Computed values

Within DFT-r2SCAN, Mg4Co7Sb6 (space group Im-3m) is found to have a reflectance at a wavelength of 450 nm of 48 %, a reflectance at a wavelength of 550 nm of 49 %, a reflectance at a wavelength of 633 nm of 52 % and a reflectance at a wavelength of 650 nm of 53 %.
Cr2SnV3(PO4)6 (space group P1) was studied in r2SCAN+U, where its Vzz(Sn) equals -4.36 ×10²¹ V/m² and its asymmetry parameter of the electric field gradient at Sn equals 0.59.
Within r2SCAN+rVV10, the (010) surface of TiOBr2 (space group Imm2) is found to have a specific surface energy of 0.13 J m-2.
ordered Cs0.5Rb0.5Pb (space group I41/acd) (temperature: 300) was studied in r2SCAN+rVV10, where its κL,c(300 K) from DFT (r2SCAN) + phonon BTE equals 0.24 W/(m·K).
Within DFT-r2SCAN, the (001) surface of Sr4Ru7P8 (space group P42/mmc) is found to have a work function Φ of 1.51 eV.
LaMg4In15 (space group P4/mmm) was studied in DFT-r2SCAN, where its Mg–In nearest-neighbor distance equals 3.19 Å, its dNN(In–In) equals 3.23 Å and its La–In nearest-neighbor distance equals 3.27 Å.
Within r2SCAN+rVV10, Pd7Se2 (001) (P21/c) on MgAl2O4 (110) (Fd-3m) is found to have a shortest nearest-neighbor distance across the interface of 2.09 Å and an interface dipole potential of 0.355 eV.
Within HSE06 + spin-orbit coupling, free carriers (electrons) in PbC10N2H8Br2 (space group C2/m) is found to have a Seebeck coefficient at 900 K and a carrier concentration of 1e+18 cm⁻³ of -709 μV K⁻¹, a Seebeck coefficient at 900 K and a carrier concentration of 1e+19 cm⁻³ of -511 μV K⁻¹, a Seebeck coefficient at 900 K and a carrier concentration of 1e+20 cm⁻³ of -312 μV K⁻¹ and a Seebeck coefficient at 900 K and a carrier concentration of 1e+21 cm⁻³ of -108 μV K⁻¹.
The V_Nd defect in KNdS2 (space group R-3m) (in the growth that favours it most) was studied in r2SCAN+rVV10 with HSE06 band edges (remark: further charges may be stable), where its formation energy at the VBM for charge state -3 equals 7.44 eV.
Dy2Pd2Cd (space group P4/mbm) was studied in DFT-r2SCAN, where its first moment of the normalized dysprosium partial phonon density of states equals 89 1/cm, its first moment of the normalized palladium partial phonon density of states equals 98 1/cm and its first moment of the normalized cadmium partial phonon density of states equals 84 1/cm.
PdCu2Au2Zn2 (space group C2/m) was studied in DFT-r2SCAN, where its density of states at the Fermi level with spin-orbit coupling equals 0.29 per eV per atom.
Ca2CdTeO6 (space group P21/c) was studied in DFT-r2SCAN, where its mean Ca on-site force constant equals 125 N/m, its mean Cd on-site force constant equals 149 N/m, its mean Te on-site force constant equals 737 N/m and its mean O on-site force constant equals 199 N/m.
Fe5Sn (space group C2/m) was studied in DFT-r2SCAN, where its net spin moment μS from a spin-orbit calculation equals 13.03 μB per formula unit.
Within DFT-r2SCAN, the (110) face of half-Heusler MgPdSb is found to have a work function Φ of 4.45 eV.
Within r2SCAN + spin-orbit coupling, C16H13ClN2S (space group P-1) is found to have a VB spin splitting of 0.00 meV, an α (VB spin splitting) of 0.00 eV Å, a conduction-band spin splitting Δc of 0.00 meV and a spin-splitting coefficient α for conduction electrons of 0.00 eV Å.
Within r2SCAN+rVV10, C18H14Cl4N2O6 (space group P-1) is found to have an elastic stiffness constant C11 of 26.7 GPa, an elastic stiffness constant C12 of 17.7 GPa, an elastic stiffness constant C13 of 23.1 GPa, an elastic stiffness constant C22 of 36.2 GPa, an elastic stiffness constant C23 of 21.0 GPa and an elastic stiffness constant C33 of 32.9 GPa.
SnCF8 (space group P31m) was studied in r2SCAN+rVV10, where its net magnetic moment μ equals 0.00 μB/atom.
Y3IrO6 (space group R-3) was studied in DFT-r2SCAN, where its Vzz(Y) equals 4.85 ×10²¹ V/m² and its asymmetry parameter of the electric field gradient at Y equals 0.94.
Within r2SCAN+rVV10, Sc2Rh5ZnB2 (space group P4/mbm) is found to have a bulk modulus of 212 GPa.
Within r2SCAN+rVV10 with HSE06 band edges, the O_i defect in iodyl disulfate (space group P21/c) is found to have a zero-phonon line for electron capture in charge state -1 of 2.18 eV, a relaxation energy for electron capture in charge state -1 of 1.67 eV, a mean phonon energy Eph for capture of an electron by the -1 charge state of 77 meV and a classical barrier for electron capture by multiphonon emission at a center of charge -1 of 0.04 eV.
Within PET-OMat-S (machine-learned potential), Sc5Ni (space group C2/m) is found to have a bulk modulus of 56 GPa.
TiNi7Hg3 (space group P-3) was studied in DFT-r2SCAN, where its V/N equals 14.1 Å^3/atom.
Within r2SCAN+rVV10 with HSE06 band edges, an Ag (100) (Fm-3m)/Ba5Sb4 (100) (Cmce) Schottky contact (remark: this method failed a lab check: a barrier's change between two metals on one substrate) is found to have an n-SBH of 0.208 eV and a p-SBH of 0.505 eV.
Nb2Pd2GeSi (space group Pmc21) was studied in DFT-PBEsol (remark: without LO-TO splitting), where its highest phonon wavenumber at q = 0 (without LO–TO splitting) equals 391 1/cm.
Ga4PBiSb2 (space group R3m) was studied in TASK, where its theoretical VBM–CBM gap equals 0.00 eV.
The (0001) face of In2Bi (space group P63/mmc) was studied in r2SCAN+rVV10, where its work function Φ equals 4.09 eV.
Rb2LiGdBr6 (space group Fm-3m) was studied in r2SCAN+rVV10, where its electron effective mass for density of states calculations equals 26 mₑ, its effective density of states in the conduction band at 300 K equals 3.3e+21 cm⁻³, its splitting between the lowest CB and the next like-spin CB equals 0.05 eV, its ΔE from CBM to opposite-spin CBM equals 0.90 eV, its hole mass equals 1.6 mₑ and its density of states effective mass of holes equals 6.1 mₑ.
Within DFT-r2SCAN, TiPd6Sn (space group P4/mmm) is found to have an imaginary part of the interband dielectric function at 0.5 eV of 20, an imaginary part of the interband dielectric function at 0.75 eV of 40, an imaginary part of the interband dielectric function at 1 eV of 56, an imaginary part of the interband dielectric function at 1.25 eV of 47, an imaginary part of the interband dielectric function at 1.5 eV of 46 and an imaginary part of the interband dielectric function at 2 eV of 43.
LaFeRuP2 (space group I-4m2) was studied in DFT-r2SCAN, where its ρλ along the worst axis equals 18.5 ×10⁻¹⁶ Ω m².
Within SOGGA11, Ba4IrO6 (space group R-3c) is found to have a theoretical largest gap near EF of 2.151 eV and a theoretical electronic gap between occupied and empty levels of 0.000 eV.
Hf3Ru3SiP2 (space group P-62m) was studied in DFT-r2SCAN, where its Ru–P nearest-neighbor distance equals 2.47 Å, its Ru–Si nearest-neighbor distance equals 2.47 Å and its Hf–P nearest-neighbor distance equals 2.70 Å.
Within DFT-r2SCAN, Sc3MgO (space group Cm) is found to have a ΔHf of -1.24 eV atom⁻¹.